{"formula": "In4AlP2Sb3", "sg": "R3m", "xc": "DFT-HSE06", "volume of the conventional unit cell (hexagonal axes) [Å³]": 898.0, "number of atoms in the cell": 30, "volume per atom [Å³]": 29.93}
{"formula": "Ti3SnO8", "sg": "P2", "xc": "r2SCAN+rVV10", "volume of the conventional unit cell (12 atoms) [Å³]": 126.8}
{"formula": "Sn2Cu3Co3", "sg": "Pmm2", "xc": "SevenNet-0 (machine-learned potential)", "volume of the conventional unit cell [Å³]": 108.0, "number of atoms in the cell": 8}
{"formula": "Zr2SrBaO6", "sg": "P4/mmm", "xc": "PET-OMAD-S+D3(BJ) (machine-learned potential)", "volume of the conventional unit cell [Å³]": 140.8, "number of formula units Z": 1}
{"formula": "C6H11Cl3O2", "sg": "P21/c", "xc": "r2SCAN+D3(BJ)", "volume of the conventional unit cell (88 atoms) [Å³]": 877.0}
{"formula": "TiAl2SrO6", "sg": "C2/c", "xc": "DFT-r2SCAN", "volume of the conventional unit cell [Å³]": 528.0, "number of formula units Z": 4, "volume per atom [Å³]": 13.20}
{"formula": "InYO3", "sg": "P63cm", "xc": "DFT-PBE", "volume of the conventional unit cell (30 atoms) [Å³]": 431.1}
{"formula": "AuKO2", "sg": "Cmcm", "xc": "DFT-HSE06", "volume of the conventional unit cell (Z = 4) [Å³]": 315.7}
{"formula": "Mn3Co3Sn2", "sg": "P-4m2", "xc": "DFT-PBEsol", "volume of the conventional unit cell [Å³]": 106.7, "number of atoms in the cell": 8}
{"formula": "Mo2RbBr4Cl3", "sg": "P2/c", "xc": "r2SCAN+rVV10", "volume of the conventional unit cell [Å³]": 552.0, "number of atoms in the cell": 20}
{"formula": "perovskite CuKF3", "sg": "I4/mcm", "xc": "r2SCAN-L", "volume of the conventional unit cell (20 atoms) [Å³]": 267.0}
{"formula": "SrPtSb", "sg": "P-6m2", "xc": "DFT-r2SCAN", "volume of the conventional unit cell [Å³]": 81.03, "number of formula units Z": 1}